Simulation summary

| compound | symmetry | functional | result |
|---|---|---|---|
| LuPd₃ | Pm3̄m | r2SCAN+rVV10 | conventional cell volume 65.40 Å³; number of formula units Z 1 |
| MgGaF5 | C2/c | r²SCAN | conventional cell volume (Z = 4) 330.4 Å³ |
| SrTi₂B₂O₇ | R32 | GGA-PBEsol | conventional cell volume (hexagonal axes) 562.3 Å³; number of atoms in the cell 36; volume per atom 15.62 Å³ |
| In₂Ga₄O₉ | C2/m | r²SCAN | conventional cell volume 702.0 Å³; number of formula units Z 4; volume per atom 11.70 Å³ |